Compound  Space group  Case  Method  Remark  Result
Sr3Al2Ge2 (strontium aluminum germanide)  Immm, orthorhombic  electrons in the conduction band  HSE06+SOC  -  maximum PF/τ at 300 K 0.021 ×10¹⁰ W/(m K² s); maximum PF/τ at 600 K 0.14 ×10¹⁰ W/(m K² s); maximum PF/τ at 900 K 0.46 ×10¹⁰ W/(m K² s)
H6 K2 O6 Sn1  R-3, rhombohedral  free holes  r2SCAN+SOC  The holes are so heavy that they may hop rather than move in bands, which the calculation assumes  maximum PF/τ at 300 K 16 ×10¹⁰ W/(m K² s); maximum PF/τ at 600 K 18 ×10¹⁰ W/(m K² s); maximum PF/τ at 900 K 17 ×10¹⁰ W/(m K² s)
chalcopyrite CuGaS2  I-42d, tetragonal  free holes  HSE06+SOC  -  maximum PF/τ at 300 K 15 ×10¹⁰ W/(m K² s); maximum PF/τ at 600 K 45 ×10¹⁰ W/(m K² s); maximum PF/τ at 900 K 73 ×10¹⁰ W/(m K² s)
La2Hf2O5S2  I4/mmm  electrons  HSE06+SOC  -  maximum PF/τ at 300 K 4.9 ×10¹⁰ W/(m K² s); maximum PF/τ at 600 K 9.5 ×10¹⁰ W/(m K² s); maximum PF/τ at 900 K 14 ×10¹⁰ W/(m K² s)
Ge1 O6 Ta2  Cc, monoclinic  electrons in the conduction band  r2SCAN+SOC  -  maximum PF/τ at 300 K 15 ×10¹⁰ W/(m K² s); maximum PF/τ at 600 K 21 ×10¹⁰ W/(m K² s); maximum PF/τ at 900 K 24 ×10¹⁰ W/(m K² s)
CaBi2O5 (calcium bismuth oxide)  Cmcm, orthorhombic  electrons in the conduction band  r2SCAN+SOC  The undoped crystal's own electrons and holes change the coefficient by 10 μV/K or more up to 10²¹ per cm³ at 300 K, up to 10²¹ at 600 K and up to 10²¹ at 900 K, and the second set's often at heavier doping and lower temperature too. Those values hang on the overlap, and on giving electrons and holes the same relaxation time. r2SCAN can close a real gap. HSE06 gives these bands no gap  maximum PF/τ at 300 K 0.13 ×10¹⁰ W/(m K² s); maximum PF/τ at 600 K 0.39 ×10¹⁰ W/(m K² s); maximum PF/τ at 900 K 0.62 ×10¹⁰ W/(m K² s)
ZnSnAs2 (zinc tin arsenide)  R3m, rhombohedral  free holes  r2SCAN+SOC  The undoped crystal's own electrons and holes change the coefficient by 10 μV/K or more up to 10¹⁹ per cm³ at 300 K, up to 10²⁰ at 600 K and up to 10²⁰ at 900 K, and the second set's often at heavier doping and lower temperature too. Those values, of which some even have their sign reversed, hang on the gap, and on giving electrons and holes the same relaxation time. r2SCAN usually makes a gap too narrow. HSE06 gives these bands a gap of 0.04 eV  largest ratio of power factor to scattering time at 300 K with a thermopower of at least 100 μV/K in magnitude 6.0 ×10¹⁰ W/(m K² s); largest ratio of power factor to scattering time at 600 K with a thermopower of at least 100 μV/K in magnitude 19 ×10¹⁰ W/(m K² s)
CaRh2Si2 (calcium rhodium silicide)  I4/mmm, tetragonal  free holes  r2SCAN+SOC  The undoped crystal's own electrons and holes change the coefficient by 10 μV/K or more up to 10²¹ per cm³ at 300 K, up to 10²¹ at 600 K and up to 10²¹ at 900 K, and the second set's often at heavier doping and lower temperature too. Those values hang on the overlap, and on giving electrons and holes the same relaxation time. HSE06 gives these bands no gap  maximum PF/τ at 300 K 0.00017 ×10¹⁰ W/(m K² s); maximum PF/τ at 900 K 1.2e-05 ×10¹⁰ W/(m K² s)
anticotunnite Na2S  -  electrons in the conduction band  r2SCAN+SOC  -  maximum PF/τ at 600 K 6.0 ×10¹⁰ W/(m K² s); maximum PF/τ at 900 K 11 ×10¹⁰ W/(m K² s)
Ba3V2Se8 (barium vanadium selenide)  R-3m, rhombohedral  free holes  r2SCAN+SOC  The undoped crystal's own electrons and holes change the coefficient by 10 μV/K or more up to 10¹⁸ per cm³ at 900 K, and the second set's often at heavier doping and lower temperature too. Those values hang on the gap, and on giving electrons and holes the same relaxation time. r2SCAN usually makes a gap too narrow. HSE06 gives these bands a gap of 1.50 eV  maximum PF/τ at 300 K 7.3 ×10¹⁰ W/(m K² s); maximum PF/τ at 600 K 20 ×10¹⁰ W/(m K² s); maximum PF/τ at 900 K 32 ×10¹⁰ W/(m K² s)
AgIn3Se5 (silver indium selenide)  P1, triclinic  free holes  r2SCAN+SOC  The undoped crystal's own electrons and holes change the coefficient by 10 μV/K or more up to 10¹⁸ per cm³ at 900 K, and the second set's often at heavier doping and lower temperature too. Those values hang on the gap, and on giving electrons and holes the same relaxation time. r2SCAN usually makes a gap too narrow. HSE06 gives these bands a gap of 1.28 eV  largest ratio of power factor to scattering time at 300 K with a thermopower of at least 100 μV/K in magnitude 8.6 ×10¹⁰ W/(m K² s)
BaPdO3 (barium palladium oxide)  P6_3mc, hexagonal  free holes  r2SCAN+SOC  -  maximum PF/τ at 300 K 19 ×10¹⁰ W/(m K² s); maximum PF/τ at 600 K 30 ×10¹⁰ W/(m K² s); maximum PF/τ at 900 K 38 ×10¹⁰ W/(m K² s)
As1 Sb1 Se3  P2_1/m, monoclinic  electrons in the conduction band  r2SCAN+SOC  The undoped crystal's own electrons and holes change the coefficient by 10 μV/K or more up to 10¹⁹ per cm³ at 600 K and up to 10²⁰ at 900 K, and the second set's often at heavier doping and lower temperature too. Those values hang on the gap, and on giving electrons and holes the same relaxation time. r2SCAN usually makes a gap too narrow. HSE06 gives these bands a gap of 0.54 eV  largest ratio of power factor to scattering time at 300 K with a thermopower of at least 100 μV/K in magnitude 9.6 ×10¹⁰ W/(m K² s)
I3 Nb1 O1  C2, monoclinic  electrons in the conduction band  r2SCAN+SOC  The undoped crystal's own electrons and holes change the coefficient by 10 μV/K or more up to 10¹⁸ per cm³ at 600 K and up to 10¹⁹ at 900 K, and the second set's often at heavier doping and lower temperature too. Those values, of which some even have their sign reversed, hang on the gap, and on giving electrons and holes the same relaxation time. r2SCAN usually makes a gap too narrow. HSE06 gives these bands a gap of 1.42 eV  maximum PF/τ at 300 K 8.3 ×10¹⁰ W/(m K² s); maximum PF/τ at 600 K 9.7 ×10¹⁰ W/(m K² s); maximum PF/τ at 900 K 9.8 ×10¹⁰ W/(m K² s)
GaAlO3 (gallium aluminum oxide)  Pna2_1, orthorhombic  free holes  r2SCAN+SOC  The holes are so heavy that they may hop rather than move in bands, which the calculation assumes  maximum PF/τ at 300 K 10 ×10¹⁰ W/(m K² s)
Zr3N4 (zirconium nitride)  Pnma, orthorhombic  electrons in the conduction band  HSE06+SOC  -  maximum PF/τ at 300 K 16 ×10¹⁰ W/(m K² s); maximum PF/τ at 600 K 23 ×10¹⁰ W/(m K² s); maximum PF/τ at 900 K 27 ×10¹⁰ W/(m K² s)
O7 P2 Rb2 Sr1  C2/c, monoclinic  free holes  r2SCAN+SOC  The holes are so heavy that they may hop rather than move in bands, which the calculation assumes  maximum PF/τ at 300 K 7.7 ×10¹⁰ W/(m K² s); maximum PF/τ at 600 K 11 ×10¹⁰ W/(m K² s); maximum PF/τ at 900 K 10 ×10¹⁰ W/(m K² s)
Al2 Cu2 Se3 Te1  C2, monoclinic  electrons in the conduction band  HSE06+SOC  -  maximum PF/τ at 300 K 1.7 ×10¹⁰ W/(m K² s); maximum PF/τ at 600 K 4.5 ×10¹⁰ W/(m K² s); maximum PF/τ at 900 K 14 ×10¹⁰ W/(m K² s)
ZnSn2O5  Cmcm  holes  r2SCAN+SOC  -  maximum PF/τ at 600 K 54 ×10¹⁰ W/(m K² s); maximum PF/τ at 900 K 68 ×10¹⁰ W/(m K² s)
Cu2CdIn2Se5 (copper cadmium indium selenide)  Cm, monoclinic  electrons in the conduction band  HSE06+SOC  -  maximum PF/τ at 300 K 0.97 ×10¹⁰ W/(m K² s); maximum PF/τ at 600 K 3.0 ×10¹⁰ W/(m K² s); maximum PF/τ at 900 K 5.6 ×10¹⁰ W/(m K² s)
La3YO6 (lanthanum yttrium oxide)  R-3, rhombohedral  electrons in the conduction band  HSE06+SOC  -  maximum PF/τ at 300 K 2.9 ×10¹⁰ W/(m K² s); maximum PF/τ at 600 K 8.1 ×10¹⁰ W/(m K² s); maximum PF/τ at 900 K 13 ×10¹⁰ W/(m K² s)
Ca2ZnPN  P21/m  electrons  r2SCAN+SOC  The undoped crystal's own electrons and holes change the coefficient by 10 μV/K or more up to 10¹⁸ per cm³ at 900 K, and the second set's often at heavier doping and lower temperature too. Those values hang on the gap, and on giving electrons and holes the same relaxation time. r2SCAN usually makes a gap too narrow. HSE06 gives these bands a gap of 1.69 eV  maximum PF/τ at 300 K 19 ×10¹⁰ W/(m K² s); maximum PF/τ at 600 K 40 ×10¹⁰ W/(m K² s); maximum PF/τ at 900 K 54 ×10¹⁰ W/(m K² s)
B1 Na1 O8 S2  P2/c, monoclinic  electrons in the conduction band  HSE06+SOC  -  maximum PF/τ at 300 K 3.2 ×10¹⁰ W/(m K² s); maximum PF/τ at 600 K 8.8 ×10¹⁰ W/(m K² s); maximum PF/τ at 900 K 16 ×10¹⁰ W/(m K² s)
kappa-Al2O3  -  electrons in the conduction band  HSE06+SOC  -  maximum PF/τ at 600 K 7.2 ×10¹⁰ W/(m K² s); maximum PF/τ at 900 K 13 ×10¹⁰ W/(m K² s)
YAl2N3  Cmc21  holes  HSE06+SOC  -  largest ratio of power factor to scattering time at 300 K with a thermopower of at least 100 μV/K in magnitude 7.6 ×10¹⁰ W/(m K² s)
Mg1 P1 Te3  C2/m, monoclinic  electrons in the conduction band  HSE06+SOC  -  maximum PF/τ at 300 K 9.6 ×10¹⁰ W/(m K² s); maximum PF/τ at 600 K 26 ×10¹⁰ W/(m K² s); maximum PF/τ at 900 K 43 ×10¹⁰ W/(m K² s)
α-AgSbS2  C2/c, monoclinic  free holes  r2SCAN+SOC  -  maximum PF/τ at 300 K 18 ×10¹⁰ W/(m K² s); maximum PF/τ at 600 K 31 ×10¹⁰ W/(m K² s); maximum PF/τ at 900 K 37 ×10¹⁰ W/(m K² s)
CaLa2PdO6 (calcium lanthanum palladium oxide)  P2_1/c, monoclinic  electrons in the conduction band  HSE06+SOC  -  maximum PF/τ at 300 K 19 ×10¹⁰ W/(m K² s); maximum PF/τ at 600 K 33 ×10¹⁰ W/(m K² s); maximum PF/τ at 900 K 36 ×10¹⁰ W/(m K² s)
BaTi2O5 (barium titanium oxide)  Pnma, orthorhombic  free holes  HSE06+SOC  The holes are so heavy that they may hop rather than move in bands, which the calculation assumes  maximum PF/τ at 300 K 15 ×10¹⁰ W/(m K² s); maximum PF/τ at 600 K 21 ×10¹⁰ W/(m K² s); maximum PF/τ at 900 K 24 ×10¹⁰ W/(m K² s)
ilmenite NaBiO3  -  electrons in the conduction band  r2SCAN+SOC  -  maximum PF/τ at 300 K 2.6 ×10¹⁰ W/(m K² s); maximum PF/τ at 600 K 7.0 ×10¹⁰ W/(m K² s); maximum PF/τ at 900 K 12 ×10¹⁰ W/(m K² s)
Au3 S3 Sb1  R3c, rhombohedral  electrons in the conduction band  r2SCAN+SOC  -  maximum PF/τ at 300 K 13 ×10¹⁰ W/(m K² s); maximum PF/τ at 600 K 29 ×10¹⁰ W/(m K² s); maximum PF/τ at 900 K 40 ×10¹⁰ W/(m K² s)
Li2Sb (lithium antimonide)  P-62c, hexagonal  electrons in the conduction band  HSE06+SOC  -  maximum PF/τ at 300 K 1.2 ×10¹⁰ W/(m K² s)